compound  symmetry  system  functional  average distance from each atom to its closest neighbor [Å]  vertical distance between the film's topmost and bottommost nuclei [Å]  minimum distance between any two atoms [Å]
Ru<sub>4</sub>WV<sub>5</sub> (101)  P4/mmm, no. 123  11.7 Å film  r2SCAN  2.501  10.80  2.400